Simulation summary

crystal  symmetry  functional  result
Mn3NpO6F2  C2/m  r²SCAN+U  3d orbital population per Mn atom (occupied states) 4.9; occupied Mn 3d band center relative to the valence band maximum -3.63 eV; 6d orbital population per Np atom (occupied states) 1.6; occupied Np 6d band center relative to the valence band maximum -4.99 eV; 5f orbital population per Np atom (occupied states) 3.6; occupied Np 5f band center relative to the valence band maximum -2.64 eV
tetragonal La2RuIr3Ga4  #115  DFT-r2SCAN  5d orbital population per Ir atom (occupied states) 8.1; band center ε_5d − E_F of occupied Ir states -2.53 eV; 4s orbital population per Ga atom (occupied states) 1.1; band center ε_4s − E_F of occupied Ga states -6.94 eV; 4p orbital population per Ga atom (occupied states) 2.1; band center ε_4p − E_F of occupied Ga states -3.32 eV
hexagonal CaYPt4In2  #187  DFT-r2SCAN  5p orbital population per In atom (occupied states) 2.1; band center ε_5p − E_F of occupied In states -3.49 eV
trigonal TlInZrBr6  #163  r²SCAN+rVV10  6s orbital population per Tl atom (occupied states) 2.0; occupied Tl 6s band center relative to the valence band maximum -4.07 eV; 6p orbital population per Tl atom (occupied states) 0.8; 5s orbital population per In atom (occupied states) 1.9; occupied In 5s band center relative to the valence band maximum -2.14 eV; 5p orbital population per In atom (occupied states) 0.8